GGA-PBEsol run on hexagonal Nb2TiN3(11-20) (P-6m2), 8.7 Å thick layer finished: calculated Eg = 0.00 eV
r²SCAN run on WC-type CrC (P-6m2) finished: heat of formation = 0.09 eV per atom
r2SCAN+rVV10 with HSE06 band edges run on Cs2Ac2ZrSe6 (C2/m), Mg on Ac's site finished: unpaired-spin count for q = +3 = 0.00, unpaired-spin count for q = +1 = 0.00, unpaired-spin count for q = 0 = 1, unpaired-spin count for q = -1 = 0.00
r²SCAN run on orthorhombic MgSiN2 finished: wavenumber of the lowest-lying optical phonon at the Brillouin zone centre (negative if imaginary) = 223.3 cm^-1, one-third of the trace of the high-frequency dielectric tensor = 4.074, long-wavelength refractive index n∞ averaged over polarisation directions = 2.018
r²SCAN run on tetragonal Sn2PdNiLa (P4/nmm) finished: EFG tensor eigenvalue Vzz for La = 3.99 ×10²¹ V/m², EFG asymmetry parameter η at the La site = 0.00, La quadrupolar coupling constant CQ (absolute value) = 19.9 MHz, La NQR frequency ν_NQR (highest line) = 4.26 MHz, EFG tensor eigenvalue Vzz for Pd = -1.41 ×10²¹ V/m², EFG asymmetry parameter η at the Pd site = 0.00
r²SCAN run on tetragonal Ni12GeSb3 (P4/mmm) finished: interband part of Im ε(ω) at a photon energy of 0.5 eV = 27, interband part of Im ε(ω) at a photon energy of 0.75 eV = 22, interband part of Im ε(ω) at a photon energy of 1 eV = 46, interband part of Im ε(ω) at a photon energy of 1.25 eV = 53, interband part of Im ε(ω) at a photon energy of 1.5 eV = 46, interband part of Im ε(ω) at a photon energy of 2 eV = 20
r²SCAN run on orthorhombic Zn2Cd2MgSe5 (Imm2), at the lattice parameters of MgCd2Zn2S5 finished: wavenumber of the lowest-lying optical phonon at the Brillouin zone centre (negative if imaginary) = -25.26 cm^-1, one-third of the trace of the high-frequency dielectric tensor = 5.894, long-wavelength refractive index n∞ averaged over polarisation directions = 2.428
r²SCAN run on orthorhombic Y4O4S3 (Amm2) finished: largest electro-optic tensor element rij = 2.79 pm/V, (n³r)_max = 52.3 pm/V, largest electro-optic n³r normalised to the permittivity along the field = 4.80 pm/V
r2SCAN+U run on tetragonal WInMnO6 (P42nm) finished: total magnetic moment per atom = 0.44 μB/atom
r²SCAN run on rhombohedral Cd2HgO3 (R-3m) finished: calculated Eg = 0.43 eV
r²SCAN run on monoclinic CuPt3B (C2/m) finished: density of electronic states at εF = 0.33 per eV per atom
r²SCAN run on orthorhombic MnSrS2 (Cmcm) finished: critical temperature for antiferromagnetic order = 242 K, T_MFA = 585 K, Weiss temperature θW = -605 K, energy width of the spin-wave spectrum = 68 meV, maximum magnon velocity v_max = 27 km/s, min. magnon speed = 1.6 km/s
HSE run on PaSeCl2 (P21/m) finished: calculated Eg = 2.59 eV
MACE-MPA-0 (machine-learned potential) run on monoclinic Nb3TaAs4O4 (Cm) finished: wavenumber of the lowest-lying optical phonon at the Brillouin zone centre (negative if imaginary) = 29.59 cm^-1
r²SCAN run on orthorhombic CrGaS3 (Pnma), T = 600 K finished: cutoff frequency for 50% of the phonon heat transport in 100 nm grains = 79 cm^-1, cutoff frequency for 90% of the phonon heat transport in 100 nm grains = 157 cm^-1
PET-MAD-S 1.6 (machine-learned potential) run on trigonal Cu3YAsP (P-3m1), 2:2 superlattice finished: heat of formation = -0.61 eV per atom
GGA-PBEsol run on In2GaAlAs4 (Cm), on the lattice of In2GaAlSb4 finished: wavenumber of the lowest-lying optical phonon at the Brillouin zone centre (negative if imaginary) = 55.40 cm^-1
r2SCAN shifted to the HSE06 gap run on orthorhombic Al3YCaO7 (Cmm2) finished: refractive index n (λ → ∞) = 1.71, high-frequency dielectric constant = 2.93, index of refraction at 589 nm = 1.73, Δn (long-wavelength limit) = 0.023, birefringence Δn at 589 nm = 0.024, Abbe's number = 55
r2SCAN+rVV10 run on Tl2SnTe5 (I4/mcm) finished: shear modulus μ = 13.6 GPa, Young's modulus E = 34.8 GPa, Poisson's ratio ν = 0.28, density ρ = 7.25 g/cm³, B = 25.9 GPa, universal elastic anisotropy index = 0.61; vs experiment: density 7.54 g/cm³ (tetragonal, directly measured density)
r2SCAN with spin–orbit coupling run on cubic Cd3HgS4 (P-43m), electron carriers finished: maximum S²σ/τ at 300 K = 1.4 ×10¹⁰ W/(m K² s), maximum S²σ/τ at 600 K = 3.8 ×10¹⁰ W/(m K² s), maximum S²σ/τ at 900 K = 6.9 ×10¹⁰ W/(m K² s)
r2SCAN+rVV10 run on monoclinic Bi2Au4Sr3 (C2/m) finished: volume = 27.7 Å^3/atom
r2SCAN with HSE06 band edges run on monoclinic Ag4P2S7 (C2/c), Cl atom occupying a S lattice site, on the 8f position with (x, y, z) = (0.0, 0.37, 0.6) finished: (+/-) transition level above the valence band = 1.53 eV, (+/-) transition level below the conduction band = 1.37 eV
r2SCAN with spin–orbit coupling run on BaTe2 (I4/mcm) (remark: The undoped crystal's own electrons and holes change the coefficient by 10 μV/K or more up to 10¹⁸ per cm³ at 600 K and up to 10¹⁹ at 900 K, and the second set's often at heavier doping and lower temperature too. Those values hang on the gap, and on giving electrons and holes the same relaxation time. r2SCAN usually makes a gap too narrow. HSE06 gives these bands a gap of 1.06 eV) finished: undoped thermopower at 600 K with ∇T along a = -23 μV K⁻¹, undoped thermopower at 900 K with ∇T along a = -20 μV K⁻¹, Sc (undoped, 600 K) = -46 μV K⁻¹, Sc (undoped, 900 K) = -39 μV K⁻¹
HSE run on chalcopyrite MgSiAs2, (001)-plane biaxial strain: +3%, cell clamped out of plane finished: wavenumber of the lowest-lying optical phonon at the Brillouin zone centre (negative if imaginary) = 91.37 cm^-1
r2SCAN+rVV10 shifted to the HSE06 gap run on KYTe2 (R-3m) finished: refractive index n (λ → ∞) = 2.45, high-frequency dielectric constant = 6.02, index of refraction at 589 nm = 2.71, Δn (long-wavelength limit) = 0.153, birefringence Δn at 589 nm = 0.261, threshold energy for direct absorption of 1 per micrometer = 3.02 eV
r²SCAN run on cubic Pt6PdSb(311) (Fm-3m) finished: specific surface energy = 1.55 J/m^2
r2SCAN+rVV10 run on triclinic VTi2S6 (P-1) finished: electron affinity of the monolayer = 6.00 eV, net magnetisation M of the isolated layer = 1 μB per formula unit, layer thickness between outermost atomic planes = 2.93 Å, single-layer strain on separation from the parent crystal = 0.0 %, centre-to-centre layer separation in the crystal = 5.76 Å, shortest interatomic distance between layers = 3.44 Å
GGA-PBEsol run on orthorhombic Ni2La2O5 (Pbam) finished: heat of formation = -2.33 eV per atom
r²SCAN run on tetragonal Cu2La2CaO6 (I4/mmm) finished: critical temperature for antiferromagnetic order = 294 K, T_MFA = 473 K, Weiss temperature θW = -296 K, energy width of the spin-wave spectrum = 559 meV, maximum magnon velocity v_max = 180 km/s
r2SCAN with HSE06 band edges run on monoclinic Ga2SrGe2O8 (P21/c), Ge vacancy, 4e site (0.44, 0.7, 0.06) (remark: further charges may be stable) finished: (0/2-) transition level above the valence band = 3.15 eV, (0/2-) transition level below the conduction band = 1.99 eV, (2-/4-) transition level above the valence band = 4.01 eV, (2-/4-) transition level below the conduction band = 1.13 eV
r²SCAN run on orthorhombic Pd2ThLu (Amm2) finished: spectral reflectance R(λ) at 450 nm = 44 %, spectral reflectance R(λ) at 550 nm = 48 %, spectral reflectance R(λ) at 633 nm = 48 %, spectral reflectance R(λ) at 650 nm = 49 %
r²SCAN run on orthorhombic Sc4BCl6 (Pbam) (remark: may be too low, without LO-TO splitting) finished: maximum phonon frequency = 558 cm^-1